crystal  symmetry  functional  remark  result
trigonal Sc2PdTe2  No. 164  r²SCAN+rVV10  -  unit cell volume (5 atoms) 137.3 Å³
V4GaGe  P4/mmm  PBEsol  -  cell volume 80.07 Å³; number of atoms in the cell 6; volume per atom 13.35 Å³
CsCl-type MgTm  -  PBE  -  volume of the conventional unit cell 52.82 Å³; number of formula units Z 1
orthorhombic TiY2O5  No. 62  r2SCAN  -  unit-cell volume 428.5 Å³; number of formula units Z 4
orthorhombic ordered Ba0.5Sr0.5O  No. 51  PBEsol  -  unit-cell volume (8 atoms) 146.8 Å³
Si2OSe3  C2/m  r²SCAN+D3(BJ)  -  unit cell volume 578.3 Å³; number of formula units Z 4; volume per atom 24.10 Å³
orthorhombic Ti3Si  No. 59  vdW-DF2  -  unit-cell volume 129.8 Å³; number of atoms in the cell 8
trigonal AlGaIn2N4  No. 156  MACE-MPA-0 (machine-learned potential)  -  cell volume V 107.8 Å³; number of formula units Z 1
trigonal Cu5Se3  No. 164  r²SCAN+rVV10  -  cell volume V (Z = 8) 1086 Å³
CrVO4-type TiPO4  -  r²SCAN+rVV10  -  conventional cell volume 263.3 Å³; number of atoms in the cell 24
TbCo2In  Pmma  r2SCAN  -  volume of the unit cell 145.2 Å³; number of atoms in the cell 8; volume per atom 18.15 Å³
Ni3Sn3Bi  Cm  SevenNet-0 (machine-learned potential)  -  unit-cell volume (Z = 2) 266.1 Å³; volume per atom 19.00 Å³
monoclinic VZr3Hf2N6  No. 5  PBEsol  -  cell volume 268.5 Å³; number of atoms in the cell 24
cubic NiPt7  No. 225  PET-OMat-S (machine-learned potential)  -  conventional cell volume 483.4 Å³; number of formula units Z 4; volume per atom 15.11 Å³
GaPO4  I-4  MACE-MPA-0 (machine-learned potential)  -  volume of the conventional unit cell (Z = 2) 192.2 Å³; volume per atom 16.02 Å³
rhombohedral PbSiGeC  No. 160  PW91  -  unit-cell volume (hexagonal axes) 245.6 Å³; number of formula units Z 3
tetragonal PdVTi2  No. 131  PET-MAD-S 1.6 (machine-learned potential)  -  unit cell volume (Z = 2) 121.4 Å³; volume per atom 15.17 Å³
L11 CuNi  -  EAM (force field)  -  unit cell volume (hexagonal axes, Z = 3) 67.95 Å³
orthorhombic Ta2O5  No. 59  PBEsol  -  conventional cell volume 193.5 Å³; number of formula units Z 2
orthorhombic Ta4BC3  No. 63  r2SCAN  -  conventional cell volume 357.8 Å³; number of atoms in the cell 32; volume per atom 11.18 Å³
WC-type ZrSe  No. 187  HSE06  -  unit cell volume (Z = 1) 39.44 Å³; volume per atom 19.72 Å³
A15 SnNb3  No. 223  r2SCAN  -  cell volume (8 atoms) 149.2 Å³; volume per atom 18.65 Å³
N2S3Br  P-1  r²SCAN+D4  -  unit cell volume 247.9 Å³; number of formula units Z 2; volume per atom 20.66 Å³
tetragonal SnDyO  No. 129  HSE12s  not the ground state  conventional cell volume 122.3 Å³; number of formula units Z 2
hcp Mn  No. 194  LDA  -  unit cell volume (2 atoms) 20.21 Å³
tetragonal Au4Ta  No. 139  r²SCAN+D3(BJ)  -  unit cell volume 171.6 Å³; number of formula units Z 2
orthorhombic PdRh5Ti6  No. 71  r2SCAN  -  cell volume V (Z = 2) 356.4 Å³
hexagonal Hf6GeAs2  No. 189  r2SCAN  -  cell volume V (Z = 1) 172.4 Å³; volume per atom 19.16 Å³
rhombohedral ZnBe3S3Se  No. 160  PET-MAD-S 1.6+D3(BJ) (machine-learned potential)  -  unit cell volume (hexagonal axes) 386.4 Å³; number of atoms in the cell 24; volume per atom 16.10 Å³
rhombohedral Ga2Al3PBi4  No. 160  HISS  -  unit cell volume (hexagonal axes) 867.9 Å³; number of formula units Z 3
rock-salt CaO  Fm-3m  AM05  -  unit cell volume (Z = 4) 110.0 Å³
orthorhombic AuTe2I  No. 51  PET-OMat-S (machine-learned potential)  -  unit cell volume (Z = 2) 257.9 Å³; volume per atom 32.24 Å³